compound & symmetry & system & theory & remark & result \\
\hline
alpha-diarsenic triselenide & - & tin dopant on an arsenic site, Wyckoff site 4e at 0.37, 0.2, 0.76, growth conditions giving the lowest defect formation energy & r2SCAN+rVV10 with HSE06 band edges & - & formation energy with Fermi level at valence band top (charge +1) 0.38 eV; formation energy with Fermi level at valence band top (charge 0) 0.98 eV; formation energy with Fermi level at valence band top (charge -1) 1.76 eV \\
wurtzite beryllium telluride & P6$_{3}$mc, no. 186 & copper interstitial defect, in the growth environment that most promotes this defect & r2SCAN with HSE06 band edges & - & formation energy with Fermi level at valence band top (charge +1) 0.78 eV; formation energy with Fermi level at valence band top (charge 0) 2.78 eV; formation energy with Fermi level at valence band top (charge -1) 5.19 eV \\
NaCl-type barium monoselenide & - & selenium vacancy, in the growth environment that most promotes this defect & r2SCAN+rVV10 with HSE06 band edges & further charges may be stable & formation energy with Fermi level at valence band top (charge +2) -3.70 eV; formation energy with Fermi level at valence band top (charge +1) -2.26 eV; formation energy with Fermi level at valence band top (charge 0) 0.44 eV \\
Sr$_{2}$NdTaO$_{6}$ & P2$_{1}$/c, no. 14 & lanthanum dopant on a strontium site, in the growth environment that most promotes this defect & r2SCAN with HSE06 band edges & further charges may be stable & formation energy with Fermi level at valence band top (charge +1) -3.93 eV; formation energy with Fermi level at valence band top (charge 0) 0.91 eV \\
coesite (silicon(IV) oxide) & - & hydrogen interstitial defect, in the growth environment that most promotes this defect & r2SCAN with HSE06 band edges & - & formation energy with Fermi level at valence band top (charge +1) -2.07 eV; formation energy with Fermi level at valence band top (charge 0) 3.65 eV; formation energy with Fermi level at valence band top (charge -1) 7.85 eV \\
Er$_{2}$HfS$_{5}$ & Pnma, no. 62 & erbium vacancy, in the growth environment that most promotes this defect & r2SCAN with HSE06 band edges & - & formation energy with Fermi level at valence band top (charge +1) 1.17 eV; formation energy with Fermi level at valence band top (charge 0) 2.31 eV; formation energy with Fermi level at valence band top (charge -1) 2.59 eV; formation energy with Fermi level at valence band top (charge -3) 4.26 eV \\
BaGeTeO$_{6}$ & P$\bar{6}$c2, no. 188 & germanium-on-tellurium antisite, in the growth environment that most promotes this defect & r2SCAN with HSE06 band edges & further charges may be stable & formation energy with Fermi level at valence band top (charge -1) 5.08 eV; formation energy with Fermi level at valence band top (charge -2) 7.97 eV \\
LiCa$_{7}$Ge$_{3}$H$_{3}$ & Pnma, no. 62 & cobalt dopant on a lithium site, in the growth environment that most promotes this defect & r2SCAN with HSE06 band edges & further charges may be stable & formation energy with Fermi level at valence band top (charge +1) 0.73 eV; formation energy with Fermi level at valence band top (charge 0) 0.99 eV; formation energy with Fermi level at valence band top (charge -1) 2.10 eV; formation energy with Fermi level at valence band top (charge -2) 3.48 eV \\
Na$_{4}$AgF$_{5}$ & Immm, no. 71 & silver vacancy, in the growth environment that most promotes this defect & r2SCAN with HSE06 band edges & further charges may be stable; Its formation energy is below zero at every Fermi level, so either the crystal takes up this defect in bulk, or a competing phase that would limit it isn't listed & formation energy with Fermi level at valence band top (charge 0) -0.83 eV; formation energy with Fermi level at valence band top (charge -1) 1.13 eV \\
NaCaSiO$_{3}$(OH) & P2$_{1}$, no. 4 & nitrogen dopant on an oxygen site, at (0.29, 0.69, 0.29) on Wyckoff site 2a, growth optimized to form this defect & r2SCAN with HSE06 band edges & - & formation energy with Fermi level at valence band top (charge +2) 1.05 eV; formation energy with Fermi level at valence band top (charge +1) 1.95 eV; formation energy with Fermi level at valence band top (charge 0) 4.04 eV; formation energy with Fermi level at valence band top (charge -1) 6.35 eV \\
Cu$_{2}$AlBSe$_{4}$ & I$\bar{4}$, no. 82 & magnesium dopant on an aluminum site, in the growth environment that most promotes this defect & r2SCAN with HSE06 band edges & - & formation energy with Fermi level at valence band top (charge 0) 0.95 eV; formation energy with Fermi level at valence band top (charge -1) 1.05 eV \\
strontium lutetium oxide & Pnma, no. 62 & zirconium dopant on a lutetium site, growth environment most conducive to this defect, lattice site 4c (0.08, 0.25, 0.89) & r2SCAN with HSE06 band edges & further charges may be stable & formation energy with Fermi level at valence band top (charge +1) -3.98 eV; formation energy with Fermi level at valence band top (charge 0) 0.64 eV \\
calcium hafnium sulfide & Pnma, no. 62 & manganese dopant on a hafnium site, in the growth environment that most promotes this defect & r2SCAN with HSE06 band edges & further charges may be stable & formation energy with Fermi level at valence band top (charge -1) 1.78 eV; formation energy with Fermi level at valence band top (charge -2) 2.81 eV \\
La$_{2}$W$_{2}$O$_{9}$ & P$\bar{1}$, no. 2 & oxygen interstitial, in the growth environment that most promotes this defect & r2SCAN with HSE06 band edges & - & formation energy with Fermi level at valence band top (charge +3) -1.22 eV; formation energy with Fermi level at valence band top (charge +2) -0.43 eV; formation energy with Fermi level at valence band top (charge +1) 0.73 eV; formation energy with Fermi level at valence band top (charge 0) 2.10 eV; formation energy with Fermi level at valence band top (charge -1) 4.75 eV \\
leiteite (zinc metaarsenite) & - & lithium dopant on a zinc site, in the growth environment that most promotes this defect & r2SCAN+rVV10 with HSE06 band edges & further charges may be stable & formation energy with Fermi level at valence band top (charge 0) 1.61 eV; formation energy with Fermi level at valence band top (charge -1) 2.81 eV \\
Ca$_{5}$Al$_{2}$Sb$_{6}$ & Pbam, no. 55 & carbon dopant on an antimony site, Wyckoff site 4g, x = 0.16, y = 0.82, z = 0, growth conditions minimizing the defect's E$_{form}$ & r2SCAN+rVV10 with HSE06 band edges & further charges may be stable & formation energy with Fermi level at valence band top (charge -1) 3.27 eV \\
ordered Ga$_{0.2}$Al$_{0.8}$P & Imm2, no. 44 & phosphorus vacancy, Wyckoff position 2b at (0, 0.5, 0.75), most favourable chemical potential limit for the defect & r2SCAN with HSE06 band edges & further charges may be stable & formation energy with Fermi level at valence band top (charge +3) 0.83 eV; formation energy with Fermi level at valence band top (charge +2) 1.24 eV; formation energy with Fermi level at valence band top (charge +1) 1.58 eV; formation energy with Fermi level at valence band top (charge 0) 3.22 eV; formation energy with Fermi level at valence band top (charge -1) 4.83 eV; formation energy with Fermi level at valence band top (charge -2) 7.38 eV \\
chalcopyrite MgSiAs2 & I-42d & P on Si's site, in the growth that favours it most & r2SCAN with HSE06 band edges & further charges may be stable & formation energy with Fermi level at valence band top (charge +1) 0.25 eV; formation energy with Fermi level at valence band top (charge 0) 1.70 eV; formation energy with Fermi level at valence band top (charge -1) 3.13 eV; formation energy with Fermi level at valence band top (charge -2) 5.37 eV; formation energy with Fermi level at valence band top (charge -3) 7.49 eV \\
ordered Hf$_{0.875}$Ti$_{0.125}$O$_{2}$ & P1, no. 1 & fluorine dopant on an oxygen site, at (0.35, 0.71, 0.39) on Wyckoff site 1a, growth optimized to form this defect & r2SCAN with HSE06 band edges & further charges may be stable & formation energy with Fermi level at valence band top (charge +1) -3.34 eV \\
RuSe2 & Pa-3 & Br on Se's site, in the growth that favours it most & r2SCAN with HSE06 band edges & - & formation energy with Fermi level at valence band top (charge +1) 0.30 eV; formation energy with Fermi level at valence band top (charge 0) 1.55 eV \\
CdSnSbP & Cc & Sn on Cd's site, in the growth that favours it most & r2SCAN+rVV10 with HSE06 band edges & further charges may be stable & formation energy with Fermi level at valence band top (charge +2) 0.10 eV; formation energy with Fermi level at valence band top (charge +1) 0.67 eV \\
dicalcium hexaborate & P2$_{1}$/c, no. 14 & beryllium dopant on a boron site, Wyckoff site 4e at 0.01, 0.25, 0.99, growth conditions giving the lowest defect formation energy & r2SCAN with HSE06 band edges & further charges may be stable & formation energy with Fermi level at valence band top (charge 0) 1.27 eV; formation energy with Fermi level at valence band top (charge -1) 3.47 eV \\
Na$_{6}$MgS$_{4}$ & P6$_{3}$mc, no. 186 & sodium interstitial, in the growth environment that most promotes this defect & r2SCAN with HSE06 band edges & - & formation energy with Fermi level at valence band top (charge +1) -2.29 eV; formation energy with Fermi level at valence band top (charge 0) 1.21 eV \\
Sm$_{3}$Au$_{3}$Bi$_{4}$ & I$\bar{4}$3d, no. 220 & praseodymium dopant on a samarium site, in the growth environment that most promotes this defect & r2SCAN+rVV10 with HSE06 band edges & - & formation energy with Fermi level at valence band top (charge 0) 0.00 eV \\
beta-Li3TaO4 & C2/c & Li vacancy, site 8f at 0.19 0.12 0.89, in the growth that favours it most & r2SCAN with HSE06 band edges & - & formation energy with Fermi level at valence band top (charge +1) 1.69 eV; formation energy with Fermi level at valence band top (charge 0) 2.04 eV; formation energy with Fermi level at valence band top (charge -1) 3.34 eV \\
Lu2ZrO5 & Cmcm & Zr on Lu's site, in the growth that favours it most & r2SCAN with HSE06 band edges & further charges may be stable & formation energy with Fermi level at valence band top (charge +1) -4.32 eV; formation energy with Fermi level at valence band top (charge 0) 0.68 eV \\
Cu$_{3}$NbSe$_{2}$S$_{2}$ & Cmm2, no. 35 & sulfur-on-selenium antisite, in the growth environment that most promotes this defect & r2SCAN with HSE06 band edges & - & formation energy with Fermi level at valence band top (charge 0) -0.01 eV \\
CaZn$_{2}$As$_{2}$ & P$\bar{3}$m1, no. 164 & oxygen dopant on an arsenic site, in the growth environment that most promotes this defect & r2SCAN with HSE06 band edges & - & formation energy with Fermi level at valence band top (charge +1) 1.56 eV; formation energy with Fermi level at valence band top (charge 0) 2.25 eV; formation energy with Fermi level at valence band top (charge -1) 2.69 eV \\
CdZn$_{4}$Te$_{4}$S & Imm2, no. 44 & tellurium-on-sulfur antisite, in the growth environment that most promotes this defect & r2SCAN+rVV10 with HSE06 band edges & Its formation energy is below zero at every Fermi level, so either the crystal takes up this defect in bulk, or a competing phase that would limit it isn't listed & formation energy with Fermi level at valence band top (charge 0) -0.13 eV \\
Zn2GaO2N & Cmc21 & interstitial H, in the growth that favours it most & r2SCAN with HSE06 band edges & - & formation energy with Fermi level at valence band top (charge +1) -0.77 eV; formation energy with Fermi level at valence band top (charge 0) 1.84 eV \\
Ca$_{5}$(BO$_{3}$)$_{3}$F & Cm, no. 8 & silicon dopant on a boron site, Wyckoff position 4b at (0.42, 0.3, 0.05), most favourable chemical potential limit for the defect & r2SCAN with HSE06 band edges & - & formation energy with Fermi level at valence band top (charge +1) -2.78 eV; formation energy with Fermi level at valence band top (charge 0) 2.33 eV; formation energy with Fermi level at valence band top (charge -1) 6.70 eV \\
α-dibismuth trimolybdenum dodecaoxide & - & carbon dopant on an oxygen site, Wyckoff site 4e at 0.38, 0.21, 0.43, growth conditions giving the lowest defect formation energy & r2SCAN with HSE06 band edges & - & formation energy with Fermi level at valence band top (charge +4) -3.67 eV; formation energy with Fermi level at valence band top (charge +1) 3.70 eV; formation energy with Fermi level at valence band top (charge 0) 6.19 eV; formation energy with Fermi level at valence band top (charge -1) 8.96 eV; formation energy with Fermi level at valence band top (charge -2) 11.29 eV \\